{"compound": "intermetallic Mg2Ni2Zn", "space_group": "Immm", "method": "r²SCAN", "permittivity at 633 nm (ε1)": -6.7, "permittivity at 633 nm (ε2)": 17}
{"compound": "HoCd", "space_group": "Pm-3m", "method": "r²SCAN", "permittivity at 633 nm (ε1)": 0.19, "permittivity at 633 nm (ε2)": 17}
{"compound": "intermetallic La3Mg3IrPt2", "space_group": "P-62m", "method": "r²SCAN", "permittivity at 633 nm (ε1)": -7.5, "permittivity at 633 nm (ε2)": 15}
{"compound": "La4PTe3", "space_group": "R-3m", "method": "r2SCAN+rVV10", "permittivity at 633 nm (ε1)": 2.7, "permittivity at 633 nm (ε2)": 2.5}
{"compound": "intermetallic Ca3Mg2Au4", "space_group": "C2/m", "method": "r²SCAN", "permittivity at 633 nm (ε1)": -11, "permittivity at 633 nm (ε2)": 12}
{"compound": "Pd4Au4Bi", "space_group": "I4/mmm", "method": "r²SCAN", "permittivity at 633 nm (ε1)": -8.5, "permittivity at 633 nm (ε2)": 19}
{"compound": "tantalum rhodium phosphide (TaRhP)", "space_group": "P-62m", "method": "r²SCAN", "permittivity at 633 nm (ε1)": 9.2, "permittivity at 633 nm (ε2)": 20}
{"compound": "intermetallic PtAgZn2", "space_group": "P4/mmm", "method": "r²SCAN", "permittivity at 633 nm (ε1)": -9.4, "permittivity at 633 nm (ε2)": 9.7}
{"compound": "bismuth scandium selenide (BiScSe)", "space_group": "P4/nmm", "method": "r2SCAN+rVV10", "permittivity at 633 nm (ε1)": -2.4, "permittivity at 633 nm (ε2)": 10}
{"compound": "intermetallic Mg2Ga3", "space_group": "P4/mbm", "method": "r²SCAN", "permittivity at 633 nm (ε1)": -15, "permittivity at 633 nm (ε2)": 30}
{"compound": "Hf2CN", "space_group": "P4/mmm", "method": "r²SCAN", "permittivity at 633 nm (ε1)": -4.1, "permittivity at 633 nm (ε2)": 3.9}
{"compound": "La8RhAg2", "space_group": "C2/m", "method": "r²SCAN", "permittivity at 633 nm (ε1)": -11, "permittivity at 633 nm (ε2)": 21}